| formula | symmetry | theory | largest spin moment within a sphere [μB] |
|---|---|---|---|
| HfPu3Tl3S8 | R-3m | r2SCAN+rVV10 | 4.71 |
| SnPdRhNi | I-4m2 | r²SCAN | 0.79 |
| PaMn2Tl3Se6 | C2/m | r2SCAN+rVV10 | 4.38 |
| PaAgCsSe3 | Cmcm | r2SCAN+rVV10 | 1.00 |
| Ga4MnZnSe8 | C2 | r2SCAN+rVV10 | 4.25 |
| Ti3FeCu2S8 | R-3m | r²SCAN | 3.54 |
| VMg4N4 | P-1 | r²SCAN | 0.26 |
| AlSc6Si2 | Immm | r²SCAN | 0.16 |